First-principles data

compound & system & method & remark & result \\
\hline
amorphous ZrO2 & V on Zr's site & DFT-HSE06 & this method missed its lab check; a learned potential made the glass & standard deviation over sites of the vertical charge transition level above the VBM, charge +1 to 0 0.58 eV; standard deviation over sites of the vertical charge transition level above the VBM, charge 0 to +1 0.31 eV; standard deviation over sites of the vertical charge transition level above the VBM, charge 0 to -1 0.33 eV; standard deviation over sites of the vertical charge transition level above the VBM, charge -1 to 0 0.20 eV; standard deviation over sites of the vertical charge transition level above the VBM, charge -1 to -2 0.11 eV; standard deviation over sites of the vertical charge transition level above the VBM, charge -2 to -1 0.20 eV \\
Si2N2O glass & Fe_Si & DFT-HSE06 & this method missed its lab check in oxides; a learned potential made the glass & standard deviation over sites of the vertical charge transition level above the VBM, charge 0 to -1 0.33 eV; standard deviation over sites of the vertical charge transition level above the VBM, charge -1 to -2 0.46 eV; standard deviation over sites of the vertical charge transition level above the VBM, charge -2 to -1 0.61 eV \\